CoHgCs2Cl6 (Fm-3m) by r2SCAN+U+rVV10 => splitting between the top valence band and the next same-spin band 0.44 eV
AmTh3O8 (R-3m) by r2SCAN => splitting between the top valence band and the next same-spin band 0.14 eV
LiPt(SO4)2 (C2/m) by r2SCAN => splitting between the top valence band and the next same-spin band 0.36 eV
TiAl2MnO6 (R3) by r2SCAN+U => splitting between the top valence band and the next same-spin band 0.00 eV
Mo2Fe2Ca3O12 (P1) by r2SCAN+U => splitting between the top valence band and the next same-spin band 0.02 eV
K4Dy3PuS8 (R-3m) by r2SCAN+rVV10 => splitting between the top valence band and the next same-spin band 0.06 eV, energy distance to the opposite-spin VBM 1.45 eV
MnBa2F6 (P-3m1) by r2SCAN+U => splitting between the top valence band and the next same-spin band 0.00 eV
MnMg2CaSe4 (I4/mmm) by r2SCAN => splitting between the top valence band and the next same-spin band 0.16 eV
CrAg2F8 (P-1) by r2SCAN => splitting between the top valence band and the next same-spin band 0.00 eV
CrYF6 (Fm-3m) by r2SCAN+U => splitting between the top valence band and the next same-spin band 0.00 eV
Fe3(PO4)2(OH)3 (Pbcn) by r2SCAN+U => splitting between the top valence band and the next same-spin band 0.00 eV
CoMnAlO4 (P4122) by r2SCAN+U => splitting between the top valence band and the next same-spin band 0.00 eV
NiLi6O4 (Pmmn) by r2SCAN+U => splitting between the top valence band and the next same-spin band 0.00 eV